DFT results

Compound & Symmetry & Method & Remark & Result \\
\hline
CuInSSe & Cc & r²SCAN & - & conventional cell volume 365.1 Å³; number of formula units Z 4; volume per atom 22.82 Å³ \\
Zn$_{3}$O$_{2}$Te & P1 & r2SCAN+rVV10 & - & cell volume 1231 Å³; number of formula units Z 12 \\
Ca$_{4}$Cr$_{2}$O$_{7}$ & Cmce & PBE+U & - & unit-cell volume (52 atoms) 673.9 Å³ \\
MgInGaTe$_{4}$ & I-4 & r2SCAN+rVV10 & - & cell volume V (Z = 2) 466.5 Å³ \\
AuCd2InS4 & I-42m & PET-MAD-S 1.6+D3(BJ) (machine-learned potential) & - & conventional cell volume (Z = 2) 390.7 Å³ \\
Mg$_{2}$ZnSTe$_{2}$ & Imm2 & PET-OMat-S (machine-learned potential) & - & volume of the conventional unit cell 347.1 Å³; number of atoms in the cell 12 \\
ZrV$_{5}$ & P2/m & r²SCAN & - & unit cell volume (6 atoms) 89.04 Å³; volume per atom 14.84 Å³ \\
aphthitalite (K$_{1.5}$Na$_{0.5}$SO$_{4}$) & - & r²SCAN & - & cell volume V (14 atoms) 202.3 Å³ \\
SrMnNiAs$_{2}$ & I-4m2 & MACE-MPA-0 (machine-learned potential) & doubtful: it relaxed to a cell whose proportions differ from the given one's by over 8% & volume of the unit cell (Z = 2) 195.3 Å³; volume per atom 19.53 Å³ \\
K$_{2}$NiO$_{2}$ & Immm & PBE & - & conventional cell volume 153.2 Å³; number of atoms in the cell 10; volume per atom 15.32 Å³ \\
Ba3La2Sb3 & P63/mcm & r²SCAN & - & unit cell volume 614.9 Å³; number of atoms in the cell 16 \\
K$_{2}$CdO$_{2}$ & Pbcn & PET-OMat-S (machine-learned potential) & - & unit-cell volume (20 atoms) 401.2 Å³ \\